1. Ru(0001) on TiN(110) (rock salt structure): r2SCAN+rVV10 interfacial work of separation 4.17 J m-2, adhesion energy Wad (capped at twice the metal's surface energy) 4.17 J m-2, angle of contact 73 degrees, separation between the metal and substrate slabs 2.00 Å
2. Rb2MgNp2Se6 (C2/m): r2SCAN+rVV10 splitting between the top valence band and the next same-spin band 0.00 eV
3. LaGe2TaO8 (I-4): r²SCAN lowest zone-centre optic mode frequency (negative when imaginary) 75.59 cm⁻¹, mean κ_lat (T = 300 K) 2.782 W/(m K), κL (⊥ c, 300 K) 3.259 W/(m K), Tr(κL)/3 at 300 K with zero isotopic mass variance 2.787 W/(m K)
4. ZrNbCN (P3m1): TASK DOS within ~0.4 eV of EF 0.242 states/eV per atom
5. K2PaF6 (P4_2/mnm): HSE calculated Eg (direct) 3.16 eV
6. C8H20Cl4N2Pb (P21/c), O on Cl's site, site 4e at 0.23 0.07 0.15: r2SCAN+rVV10 with HSE06 band edges (remark: further charges may be stable; By its imaginary polar vibration the perfect crystal would distort at 0 K, and these numbers are for the undistorted form) E_ZPL (electron capture, initial charge 0) 2.89 eV, structural relaxation energy after a defect of charge 0 captures an electron 1.73 eV, mean phonon energy ħω for electron capture at q = 0 80 meV, classical barrier height Eb for radiationless electron capture at defect charge 0 0.20 eV, Eem (radiative e⁻ capture, initial charge 0) 1.16 eV, photoluminescence linewidth at 300 K for recombination of a conduction-band electron with the defect in charge state 0 0.92 eV
7. InAl4As3Sb2 (C2): HSE calculated electronic band gap 1.8 eV
8. CeY2Cu2Al7 (R-3m): r²SCAN yttrium electric field gradient (Vzz) 0.33 ×10²¹ V/m², EFG asymmetry (Y) 0.00, copper electric field gradient (Vzz) -0.56 ×10²¹ V/m², EFG asymmetry (Cu) 0.00, size of the Cu NMR quadrupolar coupling CQ 2.96 MHz, highest Cu NQR frequency 1.48 MHz
9. Ga4NPAs2 (Amm2), neutral As-on-Ga antisite (next to 2 As and 2 P), relative to the pure elements, supercell of 32 atoms: DFT-LDA (remark: doubtful: it includes the strain energy of another functional's geometry) ΔEf 1.2 eV
10. PdTi3S6 (P-31c): r²SCAN B0 70 GPa
11. Fe2Pt3 (Fdd2): r²SCAN plasma frequency 4.14 eV, Fermi velocity vF (rms) 3.78 ×10⁵ m/s, ρ0 × λ 14.8 ×10⁻¹⁶ Ω m², minimum unscreened plasma frequency 3.89 eV, largest principal value of ωp 4.43 eV, product of resistivity and electron mean free path along the most favourable axis 12.9 ×10⁻¹⁶ Ω m²
12. Cu5Ge (C2/m): r²SCAN number of 3d electrons per copper atom in filled states 9.8, occupied Cu 3d band center relative to the Fermi level -3.29 eV, number of 4s electrons per germanium atom in filled states 1.6, occupied Ge 4s band center relative to the Fermi level -9.28 eV, number of 4p electrons per germanium atom in filled states 3.5, occupied Ge 4p band center relative to the Fermi level -4.43 eV
13. CaO2 (C2/c), N on O's site: r2SCAN with HSE06 band edges free-to-bound emission linewidth at 300 K (hole capture in charge state -1) 0.73 eV
14. Mn2VO6 (P4_2/mnm): r2SCAN+U average atomic basin volume of manganese from Bader analysis 6.7 Å3, average atomic basin volume of vanadium from Bader analysis 6.6 Å3, average atomic basin volume of oxygen from Bader analysis 10.9 Å3
15. Cu3ZnAl2 (Imma), neutral Zn-on-Cu antisite (14-fold site), relative to the pure elements, supercell of 24 atoms: HSE (remark: doubtful: it includes the strain energy of another functional's geometry) ΔEf 1.1 eV
16. MgTaCo2 (Fm-3m): r²SCAN plasma frequency 3.86 eV, Fermi velocity vF (rms) 5.35 ×10⁵ m/s, ρ0 × λ 18.2 ×10⁻¹⁶ Ω m²